## FeRh2Pt (P4/mmm)
r²SCAN results
elastic modulus c11: 366 GPa
elastic modulus c12: 171 GPa
elastic modulus c13: 201 GPa
elastic modulus c33: 359 GPa
elastic modulus c44: 174 GPa
elastic modulus c66: 147 GPa

## CaMn(HAsO4)2·2H2O (P-1)
r2SCAN+U+rVV10 results
elastic modulus c24: 1.4 GPa
elastic modulus c25: -3.6 GPa
elastic modulus c26: -12.0 GPa
elastic modulus c34: -1.6 GPa
elastic modulus c35: 4.9 GPa
elastic modulus c36: -5.1 GPa

## clinopyroxene zinc metasilicate
r²SCAN results
elastic modulus c46: 14.3 GPa

## Ca2ZrTaN4 (P2/m)
r²SCAN results
elastic modulus c46: 10.9 GPa

## MnCrNbTa (P4mm)
r²SCAN results
elastic modulus c11: 413 GPa
elastic modulus c12: 128 GPa
elastic modulus c13: 123 GPa
elastic modulus c33: 384 GPa
elastic modulus c44: 76.2 GPa
elastic modulus c66: 75.6 GPa

## Ba4Co3NbO12 (P1)
r2SCAN+U results
elastic modulus c45: 0.5 GPa
elastic modulus c46: -0.8 GPa
elastic modulus c56: 1.7 GPa

## In3Eu8 (P-1)
r²SCAN results
elastic modulus c45: 0.0 GPa
elastic modulus c46: 5.2 GPa
elastic modulus c56: 0.6 GPa

## YbFeGe (C2/m)
r²SCAN results
elastic modulus c44: 52.3 GPa
elastic modulus c55: 21.7 GPa
elastic modulus c66: 26.2 GPa
elastic modulus c15: 6.0 GPa
elastic modulus c25: 10.5 GPa
elastic modulus c35: -4.6 GPa